Calculated properties

1. BeCN2 [#36]: r2SCAN, harmonic r2SCAN first phonon gap ω_top/ω_bottom (no gap = 1) 1.02, DFT-r2SCAN zero point energy 143.0 meV/atom, phonon entropy at 298 K calculated with r2SCAN 26.0 J/(mol K)
2. AgAl [#164]: PBEsol lowest zone-center optical phonon frequency (negative if imaginary) 57.29 1/cm, orientation-averaged linear thermal expansion coefficient α_L(300 K) 18.70 ppm/°C, α_⊥c(300 K) 19.68 ppm/°C, c-axis coefficient of thermal expansion (CTE) at 300 K 16.74 ppm/°C, Gruneisen gamma at 300 K 2.335, molar heat capacity at constant pressure and 300 K 49.36 J/(mol K)